Simulation summary

TaNbIr10 (space group C2/m) was studied in r2SCAN meta-GGA, where its crystal density equals 20.73 g/cm³, its average nearest-neighbor distance ⟨dNN⟩ equals 2.712 Å, its a equals 7.770 Å, its b equals 7.783 Å, its cell parameter along the c axis equals 6.133 Å and its cell angle beta (conventional cell) equals 108.5 deg.
Within r²SCAN+rVV10, ScMoSbO6 (space group P21) is found to have a crystal density of 5.88 g/cm³, an energy above the convex hull of competing phases of 25 meV atom⁻¹, a cohesion energy of 5.79 eV atom⁻¹ and a D(EF) of 0.07 per eV per atom.
Te0.49Se0.38Sb0.13 glass was studied in r²SCAN+rVV10 (remark: a learned potential made the glass), where its mass per unit volume equals 5.420 g/cm³, its modulus of elasticity equals 18.153 GPa, its mean coordination number ⟨r⟩ equals 2.327, its average nearest-neighbor bond length equals 2.700 Å and its energy of formation ΔEf equals 0.021 eV atom⁻¹.
Dy2Pt2O7 (space group Imma) was studied in r2SCAN meta-GGA, where its crystal density equals 10.45 g/cm³ and its energy above the convex hull of competing phases equals 72 meV atom⁻¹.
Sr2(O2)F2 (space group No. 12) was studied in r2SCAN meta-GGA, where its crystal density equals 4.32 g/cm³, its energy above the convex hull of competing phases equals 9 meV atom⁻¹ and its cohesion energy equals 5.00 eV atom⁻¹.
K2Ba3Ta2W2O15 (space group No. 164) was studied in r2SCAN meta-GGA, where its crystal density equals 7.41 g/cm³, its energy above the convex hull of competing phases equals 15 meV atom⁻¹ and its cohesion energy equals 6.35 eV atom⁻¹.
Within r2SCAN meta-GGA, Ni4SnAs3 (space group No. 44) is found to have a crystal density of 8.16 g/cm³, an energy above the convex hull of competing phases of 11 meV atom⁻¹, a cohesion energy of 4.09 eV atom⁻¹ and a D(EF) of 0.41 per eV per atom.
Cs2Na3Br5 (space group No. 12) was studied in HSE06 hybrid DFT, where its crystal density equals 3.401 g/cm³, its average nearest-neighbor distance ⟨dNN⟩ equals 3.067 Å, its a equals 16.13 Å, its b equals 4.691 Å, its cell parameter along the c axis equals 11.53 Å and its cell angle beta (conventional cell) equals 124.7 deg.
VRh4CuGa2 (space group No. 123) was studied in r2SCAN meta-GGA, where its crystal density equals 10.4 g/cm³.
Within r²SCAN+U+rVV10, CuTaCOF6 (space group P213) is found to have a crystal density of 3.79 g/cm³ and an energy above the convex hull of competing phases of 88 meV atom⁻¹.
Within r²SCAN+rVV10, Se0.64Sb0.17Te0.1Ge0.09 glass (remark: a learned potential made the glass) is found to have a volumetric mass density of 4.86 g/cm³.
Zn2InPTe2 (space group No. 44) was studied in r²SCAN+rVV10, where its crystal density equals 5.42 g/cm³, its energy above the convex hull of competing phases equals 6 meV atom⁻¹ and its cohesion energy equals 2.90 eV atom⁻¹.